Simulation summary

With PBEsol, we obtain for Mn$_2$Ga$_5$ (P4/mbm, No. 127) a volume of the conventional unit cell of 200.8 Å³, a number of atoms in the cell of 14 and a volume per atom of 14.35 Å³.

With r2SCAN+rVV10, we obtain for HfNiAs$_2$ (P4/nmm, No. 129) a volume of the conventional unit cell of 126.3 Å³ and a number of atoms in the cell of 8.

Calculations on Zr4CN3 (P2/m) with MACE-MPA-0 (machine-learned potential) yield a unit cell volume of 99.73 Å³, a number of formula units Z of 1 and a volume per atom of 12.47 Å³.

With r²SCAN, we obtain for RbBa$_2$O$_6$At (R$\bar{3}$, No. 148) a conventional cell volume (hexagonal axes, 30 atoms) of 553.7 Å³.

Calculations on Ca$_2$PCl (R$\bar{3}$m, No. 166) with r2SCAN+rVV10 yield a unit cell volume (hexagonal axes) of 300.4 Å³ and a number of atoms in the cell of 12.

Calculations on ScSbIn$_2$O$_6$ (R3, No. 146) with r²SCAN yield a unit cell volume (hexagonal axes, 60 atoms) of 786.3 Å³ and a volume per atom of 13.11 Å³.

Calculations on AgHg$_2$Si$_2$F$_{13}$ (P$\bar{1}$, No. 2) with HSEsol yield a unit cell volume (Z = 1) of 273.8 Å³.

Calculations on BaZnNpO5 (C2/c) with r²SCAN yield a cell volume V of 517.1 Å³ and a number of formula units Z of 4.

With PBEsol, we obtain for BAlP$_2$ (R3m, No. 160) a unit-cell volume (hexagonal axes, 12 atoms) of 190.0 Å³.

With r²SCAN, we obtain for Be$_4$ZrN$_4$ (Cmcm, No. 63) a unit cell volume of 297.7 Å³ and a number of atoms in the cell of 36.

Calculations on CrRu$_3$ (Pm$\bar{3}$m, No. 221) with r²SCAN yield a volume of the unit cell (Z = 1) of 52.52 Å³.

Calculations on Ge$_2$TeSe (R3m, No. 160) with r2SCAN+rVV10 yield a unit cell volume (hexagonal axes) of 312.5 Å³, a number of formula units Z of 3 and a volume per atom of 26.04 Å³.

Calculations on In2Al3F15 (P-6m2) with r²SCAN yield a cell volume of 364.0 Å³ and a number of formula units Z of 1.

With PET-OMAD-S (machine-learned potential), we obtain for Na4Ca4AsP3 (P-43m) a volume of the conventional unit cell (12 atoms) of 307.9 Å³.

With PET-OMat-S (machine-learned potential), we obtain for Ga$_2$Al$_2$Sb$_3$As (Pmm2, No. 25) a cell volume V (8 atoms) of 227.7 Å³.

With PBEsol, we obtain for Mg$_2$GeSiO$_6$ (R3, No. 146) a unit-cell volume (hexagonal axes, 30 atoms) of 279.2 Å³.